PET-OMat-S (machine-learned potential) predicts that Cr2MoO9 (P4/mmm) has a unit cell volume of 158.5 Å³ and a number of atoms in the cell of 12.

TPSS gives cubic CdS (F4̄3m, No. 216) a unit-cell volume (8 atoms) of 209.4 Å³.

GGA-PBEsol predicts that Tl₇Sn₃ (C2/m, No. 12) has a volume of the unit cell (Z = 2) of 559.7 Å³.

r²SCAN predicts that Ag₂In₃Sn₂ (C2/m, No. 12) has a cell volume of 334.6 Å³ and a number of atoms in the cell of 14.

GGA-PBEsol gives LiMgPdSn (F4̄3m, No. 216) a volume of the unit cell of 265.9 Å³ and a number of atoms in the cell of 16.

HSE predicts that MgAg2GeSe4 (C2) has a cell volume of 416.0 Å³ and a number of formula units Z of 2.

GGA-PBEsol gives Ba₂SnBi₂ (Cmc2₁, No. 36) a conventional cell volume of 769.9 Å³ and a number of atoms in the cell of 20.

GGA-PBEsol gives Ca₄GeTe₂S₃ (C2, No. 5) a conventional cell volume of 513.2 Å³, a number of formula units Z of 2 and a volume per atom of 25.66 Å³.

HSE gives Zn2Ti3O8 (P3m1) a volume of the conventional unit cell (13 atoms) of 164.8 Å³.

PET-OMat-S (machine-learned potential) predicts that In₅GaN₆ (Pm, No. 6) has a cell volume V of 184.0 Å³, a number of formula units Z of 1 and a volume per atom of 15.33 Å³.

r²SCAN gives ZnBe₄S₅ (Cm, No. 8) a unit-cell volume (Z = 2) of 307.4 Å³.

GGA-PBEsol gives rock-salt PbS (Fm3̄m, No. 225) a conventional cell volume of 204.8 Å³ and a number of formula units Z of 4.

r²SCAN predicts that WIrO₄ (P2₁/c, No. 14) has a unit cell volume (12 atoms) of 132.6 Å³.

HSE gives SrMg₆AlIn (P4mm, No. 99) a volume of the conventional unit cell (9 atoms) of 226.4 Å³ and a volume per atom of 25.16 Å³.

GGA-PBE predicts that Ge7SnSi2 (Imm2) has a unit cell volume of 487.8 Å³ and a number of atoms in the cell of 20.

r²SCAN predicts that Hf₂OCl₅ (I4/mmm, No. 139) has a unit cell volume (16 atoms) of 437.1 Å³.

r²SCAN+U gives NaFeCl₄ (P2₁2₁2₁, No. 19) a unit cell volume (24 atoms) of 631.0 Å³.

r²SCANh predicts that BaCa₂₃Sn₄O₃₂ (Cmmm, No. 65) has a conventional cell volume of 1753 Å³, a number of formula units Z of 2 and a volume per atom of 14.61 Å³.

PET-MAD-S 1.6 (machine-learned potential) predicts that Rb₃KS₂ (P4̄m2, No. 115) has a unit cell volume of 225.8 Å³, a number of formula units Z of 1 and a volume per atom of 37.63 Å³.

PBE0 gives NaAgC₂ (P4/mmm, No. 123) a unit-cell volume (4 atoms) of 76.04 Å³.

r²SCAN predicts that BaSnWO6 (P312) has a unit cell volume of 141.8 Å³, a number of formula units Z of 1 and a volume per atom of 15.76 Å³.

r²SCAN+rVV10 gives TaSe (R3̄m, No. 166) a unit cell volume (hexagonal axes) of 252.1 Å³ and a number of atoms in the cell of 12.

r²SCAN predicts that NbPdAl (I4mm) has a unit cell volume (6 atoms) of 92.94 Å³.

rev-vdW-DF2 predicts that HfMoS₂Te₂ (P3m1, No. 156) has a volume of the conventional unit cell (6 atoms) of 139.8 Å³.